Calculated properties

Within r2SCAN+rVV10, BiOCl(001) with a Zr(0001) overlayer (remark: this method failed a lab check: work of separation) is found to have a work of separation (WoS) of 1.48 J/m^2.

MnSnCl4 (space group Pmn21, orthorhombic) was studied in r2SCAN+U+rVV10 shifted to the HSE06 gap, where its long-wavelength refractive index equals 1.99, its high-frequency relative permittivity equals 3.96, its 589 nm refractive index equals 2.06, its long-wavelength birefringence equals 0.075, its Δn at 589 nm equals 0.078 and its Abbe number V_d equals 21.

Within r²SCAN, ScZr3Sn2C2 (space group P3m1, trigonal) is found to have an electron-phonon interaction constant λ_el-ph of 0.35, a percentage of the electron-phonon coupling constant λ from the three lowest branches of 28 %, a T_c of 0.00 K, a T_c (anisotropic) of 0.22 K, a Sommerfeld constant γ including the electron-phonon factor (1 + λ) of 9.1 mJ/(K² mol of formula units) and a density of states at the Fermi level for both spins of 0.36 per eV per atom.

Sr4PbTe5 (space group I4/mmm, tetragonal) was studied in r2SCAN+rVV10, where its electron density-of-states effective mass equals 0.83 m₀, its effective conduction band density of states (300 K) equals 1.9e+19 per cm³, its energy offset of the second conduction band from the first equals 0.32 eV, its effective mass of a hole (m*_h) equals 0.28 m₀, its density of states effective mass of holes equals 1.0 m₀ and its effective density of states in the valence band at room temperature equals 2.5e+19 per cm³.

Within r2SCAN+rVV10, amorphous As26Si23Te51 (remark: a learned potential made the glass; this method failed its lab check; its conductivities tend to be low) is found to have an Allen-Feldman thermal conductivity at 600 K of 0.120 W/(m K).

Within r²SCAN, the (100) surface of CsSbClF3 (space group I-42m) (ending in 2 F over Sb2Cl, half a plane of F, half a plane of F and Cs4Cl2, from the bulk band edges) is found to have a CBM depth below vacuum of 3.5 eV.

Na5TaO5 (space group C2/c, monoclinic) was studied in r2SCAN shifted to the HSE06 gap, where its direct absorption edge (α = 1 μm⁻¹) equals 4.30 eV, its calculated optical absorption onset relative to E_g equals 0.18 eV, its direct absorption edge (α = 10 μm⁻¹) equals 5.73 eV, its direct optical absorption coefficient α at λ = 589 nm equals 0.00 per μm and its ideal solar cell efficiency for a 0.5 μm thick absorber with direct absorption only equals 0.0 %.

Within r2SCAN+rVV10 with HSE06 band edges, RbHgF3(110) on a GaSb(110) substrate is found to have a ΔE_v (RbHgF3 relative to GaSb) of -1.72 eV and a ΔE_c (RbHgF3 relative to GaSb) of -0.106 eV.

Within HSE, WNbSi2P2 (space group P4mm, tetragonal) is found to have an electronic DOS in a window of about ±0.4 eV centered on the Fermi energy of 0.226 states/eV per atom.

TiFeIrGa (space group F-43m, cubic) was studied in r²SCAN, where its phonon band centre equals 206 1/cm, its Debye temperature Θ_D based on the mean phonon frequency ⟨ω⟩ equals 396 K, its width of the largest phonon bandgap equals 18 1/cm, its vibrational zero-point energy equals 38.3 meV atom⁻¹ and its gravimetric heat capacity at constant volume (298 K) equals 0.250 J/(g K).

Pt12Ga3Si (space group P4/mmm) was studied in r²SCAN, where its density of states at the Fermi level equals 0.53 per eV per atom.

Within r2SCAN+rVV10, cubic HfO2(111) with a Tl2PtCl6(111) overlayer is found to have a work of separation (WoS) of 0.452 J/m^2, a minimum interfacial distance of 3.05 Å and an interface dipole Δ of -0.508 eV.

Within r²SCAN, Sc3PtAuIn3 (space group P-6, hexagonal) is found to have a calculated electronic band gap E_g with SOC included of 0.00 eV.

Within r²SCAN, TiNb2 (space group Cmcm, orthorhombic) (+1% isotropic strain within the (100) plane) is found to have an electronic DOS in a window of about ±0.2 eV centered on the Fermi energy of 1.434 states/eV per atom, an E_strained − E_unstrained of 1.872 meV atom⁻¹ and a mean biaxial stress (tension positive) of 1.703 GPa.

Within r2SCAN+U, with HSE06's ε∞, LiCr(TeO3)2 (space group P3) is found to have a low-frequency dielectric constant of 9.

Within r²SCAN, Hf2ZrTiN (space group P4/mmm) is found to have a number of electrons in occupied 5d states per Hf atom of 2.9, an occupied Hf 5d band center relative to the Fermi level of -1.76 eV, a number of electrons in occupied 4d states per Zr atom of 3.2, an occupied Zr 4d band center relative to the Fermi level of -1.18 eV, a number of electrons in occupied 3d states per Ti atom of 2.7 and an occupied Ti 3d band center relative to the Fermi level of -1.58 eV.

Within r2SCAN + spin-orbit coupling, positive charge carriers (holes) in NaCl-type holmium phosphide (remark: The undoped crystal's own electrons and holes change the coefficient by 10 μV/K or more up to 10²⁰ per cm³ at 300 K, up to 10²¹ at 600 K and up to 10²¹ at 900 K, and the second set's often at heavier doping and lower temperature too. Those values, of which some even have their sign reversed, hang on the overlap, and on giving electrons and holes the same relaxation time. r2SCAN can close a real gap. In the DFT code and without spin-orbit coupling, HSE06 gives these bands no gap) is found to have a S (900 K, doping 1e+18 cm⁻³) of -13 uV/K, a S (900 K, doping 1e+19 cm⁻³) of -12 uV/K, a S (900 K, doping 1e+20 cm⁻³) of -9 uV/K and a S (900 K, doping 1e+21 cm⁻³) of 28 uV/K.

Within r²SCAN, ScCo2BC (space group Cmcm, orthorhombic) is found to have an average interband ε₂ between 800 and 2500 nm of 35.

Within r²SCAN, Mg4AgAl (space group I422, tetragonal) is found to have a 400–700 nm absorption cross section per volume of a sphere in water in the small-particle limit of 9.7 μm²/μm³ and a 700–1350 nm absorption cross section per volume of a sphere in water in the small-particle limit of 1.9 μm²/μm³.

CoIr4Zn (space group P4/mmm) (on the lattice of CoPt4Zn) was studied in rVV10, where its net spin moment equals 0.2 Bohr magnetons per atom.

Within vdW-DF2, Si3C (space group R3m) (at 2.5 GPa) is found to have an electronic DOS in a window of about ±0.2 eV centered on the Fermi energy of 0.082 states/eV per atom.

Within r2SCAN+rVV10 with HSE06 band edges, N incorporated on the Se sublattice in BaIn2Se4 (space group Fddd, orthorhombic) (32h site at (0.0, 0.09, 0.25), under the most favorable growth conditions for the defect) is found to have a formation energy in the +1 charge state with the Fermi level at the valence band maximum of 4.02 eV, a formation energy in the 0 charge state with the Fermi level at the valence band maximum of 3.26 eV and a formation energy in the -1 charge state with the Fermi level at the valence band maximum of 4.12 eV.

K3TlLa2O6 (space group C2/m) was studied in r²SCAN, where its E_f equals -2.3 eV/atom.

WIr2 (space group C2/m) was studied in PET-OMAD-S (machine-learned potential), where its atomic volume equals 15 Å3/atom.